First-principles data

Q: What does PET-OMat-S (machine-learned potential) give for CuAu-ordered Ga₂AsP?
A: The volume of the conventional unit cell is 89.15 Å³, the number of atoms in the cell is 4 and the volume per atom is 22.29 Å³.

Task: estimate the hybrid DFT (HSE06) result for W₂AlNi (#25).
Answer: unit cell volume 56.93 Å³, number of atoms in the cell 4 and volume per atom 14.23 Å³

Q: What does DFT (r2SCAN) give for HfNbTi₂Si₄ (#47)?
A: The unit cell volume is 124.5 Å³ and the number of atoms in the cell is 8.

Q: What does DFT (PBEsol) give for CdHg2S2Se (Cmc21)?
A: The volume of the unit cell (24 atoms) is 629.9 Å³ and the volume per atom is 26.24 Å³.